DFT results

* trigonal DySi₃O (space group P3̄m1): Boltzmann equation in r2SCAN+rVV10 fraction of the phonon thermal conductivity carried by interband tunneling at 300 K (r2SCAN BTE) 2.77 %, mode-averaged phonon linewidth normalized by frequency at 300 K in r2SCAN with van der Waals corrections 0.8 %, κl,avg (300 K, phonon BTE, r2SCAN) 17.73 W/(m·K)
* cubic Ca₆HfO₈ (space group Fm3̄m): Boltzmann equation in r2SCAN fraction of the phonon thermal conductivity carried by interband tunneling at 300 K (r2SCAN BTE) 4.75 %, ratio of largest to smallest principal lattice thermal conductivity at 300 K from the phonon Boltzmann equation at the r²SCAN level 1.00, κ_lat along the lowest-conductivity axis (T = 300 K, BTE, r²SCAN) 7.53 W/(m·K), r2SCAN BTE mode-averaged phonon linewidth normalized by frequency at 300 K 1.77 %, κl,avg (300 K, phonon BTE, r2SCAN) 7.53 W/(m·K)
* RbTlTiO3 (space group Cmcm): Boltzmann equation in r2SCAN+rVV10 fraction of the phonon thermal conductivity carried by interband tunneling at 300 K (r2SCAN BTE) 17.00 %, ratio of the largest to the smallest principal lattice thermal conductivity at 300 K in r2SCAN with van der Waals interactions 5.39, lowest directional κL at 300 K (r2SCAN+vdW) 0.53 W/(m·K), mode-averaged phonon linewidth normalized by frequency at 300 K in r2SCAN with van der Waals corrections 7.7 %, κl,avg (300 K, phonon BTE, r2SCAN) 1.43 W/(m·K)
* tetragonal ordered AlAs₀.₅P₀.₅ (space group P4̄m2): Boltzmann equation in r2SCAN fraction of the phonon thermal conductivity carried by interband tunneling at 300 K (r2SCAN BTE) 0.06 %, ratio of largest to smallest principal lattice thermal conductivity at 300 K from the phonon Boltzmann equation at the r²SCAN level 1.28, κ_lat along the lowest-conductivity axis (T = 300 K, BTE, r²SCAN) 54.16 W/(m·K), r2SCAN BTE mode-averaged phonon linewidth normalized by frequency at 300 K 0.34 %, κl,avg at T = 300 K (r²SCAN) 64.4 W/(m·K)
* tetragonal ordered ZnTe₀.₂₅Se₀.₅S₀.₂₅ (space group I4̄2m): Boltzmann equation in r2SCAN fraction of the phonon thermal conductivity carried by interband tunneling at 300 K (r2SCAN BTE) 0.98 %, ratio of largest to smallest principal lattice thermal conductivity at 300 K from the phonon Boltzmann equation at the r²SCAN level 1.04, r2SCAN phonon thermal conductivity κph in the direction of poorest heat conduction at 300 K 12.5 W/(m·K), r2SCAN BTE mode-averaged phonon linewidth normalized by frequency at 300 K 1.19 %, κl,avg (300 K, phonon BTE, r2SCAN) 12.60 W/(m·K)
* TlTiSbO6 (space group P312): Boltzmann equation in r2SCAN fraction of the phonon thermal conductivity carried by interband tunneling at 300 K (r2SCAN BTE) 4.04 %, ratio of largest to smallest principal lattice thermal conductivity at 300 K from the phonon Boltzmann equation at the r²SCAN level 1.10, κ_lat along the lowest-conductivity axis (T = 300 K, BTE, r²SCAN) 6.10 W/(m·K), r2SCAN BTE mode-averaged phonon linewidth normalized by frequency at 300 K 1.83 %, κl,avg at T = 300 K (r²SCAN) 6.52 W/(m·K)
* 8H-Ba₂CrTaO₆: Boltzmann equation in r2SCAN fraction of the phonon thermal conductivity carried by interband tunneling at 300 K (r2SCAN BTE) 7.80 %, mean relative phonon linewidth at 300 K (r2SCAN) 1.3 %
* orthorhombic indium titanate (space group Pnma): Boltzmann equation in r2SCAN fraction of the phonon thermal conductivity carried by interband tunneling at 300 K (r2SCAN BTE) 15.29 %, ratio of the largest to the smallest principal lattice thermal conductivity at 300 K calculated with r2SCAN 1.31, r2SCAN phonon thermal conductivity κph in the direction of poorest heat conduction at 300 K 4.49 W/(m·K), mean relative phonon linewidth at 300 K (r2SCAN) 3.5 %, κl,avg (300 K, phonon BTE, r2SCAN) 5.23 W/(m·K)